Simulation summary

theophrastite (nickel hydroxide) / r2SCAN+U+rVV10 / volume of the conventional unit cell 37.80 Å³ / number of formula units Z 1 / volume per atom 7.560 Å³